{"compound": "Hg₈S₃Se₃Te₂", "space_group": "P3m1", "method": "PBE+D3", "unit-cell volume [Å³]": 473.6, "number of formula units Z": 1, "volume per atom [Å³]": 29.60}